At the r2SCANh level, Sr$_{2}$ZrTiO$_{6}$ in Fm$\bar{3}$m, no. 225 shows a cell volume V of 517.6 Å³, a number of formula units Z of 4 and a volume per atom of 12.94 Å³.

According to SevenNet-0 (machine-learned potential), Hf$_{3}$TiCr$_{2}$Si$_{4}$ in Amm2, no. 38 has a cell volume V (20 atoms) of 313.5 Å³ and a volume per atom of 15.68 Å³.

According to r2SCAN+D3(BJ), silicon diselenide (SiSe$_{2}$) in P$\bar{3}$m1, no. 164 has a cell volume V (3 atoms) of 64.42 Å³.

At the r2SCAN level, BaNa$_{2}$HfSe$_{3}$S in Cm, no. 8 shows a cell volume V (Z = 2) of 447.0 Å³.

At the r2SCAN level, CuGe$_{2}$As$_{3}$ in Cc, no. 9 shows a cell volume V of 527.0 Å³ and a number of atoms in the cell of 24.

At the PBEsol level, Sc$_{2}$Cu$_{6}$Ge in C2/m, no. 12 shows a cell volume V (Z = 2) of 254.8 Å³ and a volume per atom of 14.15 Å³.

According to HISS, Fe$_{3}$Cu$_{4}$Ga in P4/mmm, no. 123 (remark: doubtful: the cell isn't fully relaxed) has a cell volume V of 105.4 Å³, a number of formula units Z of 1 and a volume per atom of 13.17 Å³.

At the rev-vdW-DF2 level, Ca$_{2}$AuIn in P4/mmm, no. 123 shows a cell volume V of 103.7 Å³ and a number of formula units Z of 1.

At the rVV10 level, Zn$_{2}$TeS in P1, no. 1 shows a cell volume V of 304.1 Å³ and a number of formula units Z of 3.

According to PBEsol, Hf$_{4}$AlPC$_{2}$ in P$\bar{6}$m2, no. 187 has a cell volume V (Z = 1) of 124.5 Å³.

At the r2SCAN level, K$_{4}$Na$_{5}$Lu$_{9}$O$_{18}$ in P$\bar{3}$m1, no. 164 shows a cell volume V of 506.5 Å³ and a number of atoms in the cell of 36.

According to PBE, B2O2S in R3 has a cell volume V (hexagonal axes) of 1154 Å³ and a number of atoms in the cell of 45.

At the MACE-MPA-0 (machine-learned potential) level, MgCu$_{2}$O$_{4}$ in I4$_{1}$/a, no. 88 shows a cell volume V (Z = 4) of 281.8 Å³.

According to PBEsol, antiperovskite Cu4N in Pm-3m has a cell volume V of 55.12 Å³, a number of atoms in the cell of 5 and a volume per atom of 11.02 Å³.

At the GFN1-xTB (tight binding) level, InGaN$_{2}$ in Cm, no. 8 shows a cell volume V of 357.8 Å³, a number of atoms in the cell of 24 and a volume per atom of 14.91 Å³.

At the MACE-MPA-0 (machine-learned potential) level, MgIn2SbP in P63mc shows a cell volume V (10 atoms) of 268.6 Å³ and a volume per atom of 26.86 Å³.

According to LDA, niobium disilicide (NbSi$_{2}$) in Cmcm, no. 63 has a cell volume V (Z = 4) of 175.0 Å³ and a volume per atom of 14.58 Å³.

At the r2SCAN level, In$_{4}$As$_{3}$Sb in R3m, no. 160 shows a cell volume V (hexagonal axes) of 723.4 Å³ and a number of atoms in the cell of 24.

At the r2SCAN level, RhPt$_{2}$Pd in P4/mmm, no. 123 shows a cell volume V of 59.17 Å³, a number of atoms in the cell of 4 and a volume per atom of 14.79 Å³.

According to PBEsol, K$_{3}$Au$_{2}$Br in P4/mmm, no. 123 has a cell volume V of 178.6 Å³ and a number of formula units Z of 1.

According to r2SCAN, Hg2SnF4 in I4/mmm has a cell volume V of 326.3 Å³ and a number of atoms in the cell of 14.

According to HSE06+D3, C10H2Cl2O2S2 in C2/c has a cell volume V of 2119 Å³ and a number of formula units Z of 8.

According to PBE+U, Tl$_{2}$VO$_{2}$F in C2/m, no. 12 has a cell volume V of 379.0 Å³ and a number of atoms in the cell of 24.

At the PET-OMAD-S (machine-learned potential) level, Ga$_{3}$NP$_{2}$ in P3m1, no. 156 shows a cell volume V of 102.2 Å³ and a number of formula units Z of 1.

According to HSE06+D3, TlYSe2 in P63/mmc has a cell volume V of 220.2 Å³, a number of formula units Z of 2 and a volume per atom of 27.52 Å³.

At the LDA level, Ir4GeSi in P4/mmm shows a cell volume V (6 atoms) of 89.74 Å³.

According to MACE-MPA-0 (machine-learned potential), Ga2In2TeS3Se2 in P1 has a cell volume V of 285.8 Å³ and a number of atoms in the cell of 10.

According to r2SCAN+rVV10, Cs$_{2}$HgSnPo$_{4}$ in C222, no. 21 has a cell volume V (16 atoms) of 674.1 Å³ and a volume per atom of 42.13 Å³.

According to PET-MAD-S 1.6 (machine-learned potential), Pb$_{2}$HgSn$_{3}$Se$_{6}$ in C2/m, no. 12 has a cell volume V of 683.6 Å³, a number of atoms in the cell of 24 and a volume per atom of 28.48 Å³.

According to SevenNet-l3i5 (machine-learned potential), NbTiN in P4/nmm has a cell volume V (Z = 2) of 79.47 Å³.

At the SOGGA11 level, copper thiophosphate (Cu$_{3}$PS$_{4}$) in P$\bar{4}$3m, no. 215 shows a cell volume V of 139.1 Å³, a number of atoms in the cell of 8 and a volume per atom of 17.38 Å³.

At the PET-OMAD-S (machine-learned potential) level, MoSi3C4 in P3m1 shows a cell volume V (8 atoms) of 87.26 Å³.